Simulation summary

formula; symmetry; functional; unit-cell volume [Å³]; number of formula units Z; volume per atom [Å³]
scandium silver titanium oxide ScAgTi2O6; I-42m, No. 121; GGA-PBE; 220.7; 2; 11.03